Simulation summary

At the DFT (r2SCAN) level, monoclinic Ag4O7P2 in C2 shows a unit-cell volume (26 atoms) of 361.9 Å³ and a volume per atom of 13.92 Å³. At the DFT (r2SCAN) level, tetragonal CHfNTi in P4/mmm shows a unit cell volume (4 atoms) of 43.80 Å³. At the r2SCAN+U level, fingerite (Cu11O26V6) shows a volume of the conventional unit cell (43 atoms) of 493.2 Å³ and a volume per atom of 11.47 Å³. According to PET-OMAD-S (machine-learned potential), cubic MoW3 in Fm-3m has a cell volume of 249.8 Å³ and a number of formula units Z of 4. At the HSE06+D3 level, LaRu4P12 in Im-3 shows a cell volume (Z = 2) of 500.5 Å³. At the DFT (PBEsol) level, tetragonal Ag4In in I4/m shows a cell volume V of 175.2 Å³ and a number of formula units Z of 2. According to DFT (PBEsol), tetragonal Al2AsIn2Sb3 in P-4m2 has a conventional cell volume of 241.6 Å³ and a number of formula units Z of 1. At the DFT (PBEsol) level, orthorhombic AgAuSe in Fddd shows a unit cell volume of 1053 Å³ and a number of formula units Z of 16.